Computed values

* amorphous HfO₂, Cd(Hf) defect: DFT-HSE06 (remark: this method failed its lab check; a learned potential made the glass) standard deviation of the (0/-1) charge transition level above the VBM across sites 0.45 eV, standard deviation of the (-1/-2) charge transition level above the VBM across sites 0.25 eV, standard deviation of the (0/-2) charge transition level above the VBM across sites 0.18 eV
* T2-Al₂MgC₂ (space group P3̄m1), B(C) defect, in the growth regime where the defect forms most readily: r²SCAN with HSE06 band edges formation energy at the VBM for charge state +2 1.82 eV, formation energy at the VBM for charge state +1 1.39 eV, formation energy at the VBM for charge state 0 1.75 eV, formation energy at the VBM for charge state -1 2.41 eV
* Fe(110) on Ni2Si(100) (Co2Si structure): r²SCAN+rVV10 ideal work of separation (W_sep) 4.13 J/m^2, work of adhesion (lesser of the work of separation and twice the metal surface energy) 4.13 J/m^2, contact angle 63 deg, interfacial spacing d 1.84 Å
* CuPd₉Sb₂ (space group P4/mmm): DFT-r2SCAN ρλ along the worst axis 19.9 ×10⁻¹⁶ Ω m²
* WLuO₄ (space group P2/c), pressure: 15 GPa: DFT-PBEsol (remark: without LO-TO splitting) ω_max(Γ) 878 1/cm
* AgIrTe4 (space group P2/m): r²SCAN+rVV10 46 component of the elastic stiffness tensor in Voigt notation -7.0 GPa
* In0.3125Al0.1875Ga0.5N/AlN on GaN(0001): HSE06 + SOC (remark: this method failed a lab check: barrier for holes) valence band offset E_v(first layer) − E_v(second layer) 0.748 eV
* AlBiSr₂Se₅ (space group Cmc2₁), at T = 600 K: r²SCAN+rVV10 median group velocity of heat-carrying phonons along the direction of highest thermal conductivity 1.3 km s⁻¹, κ-weighted median phonon lifetime for transport along the most conductive direction 3.1 ps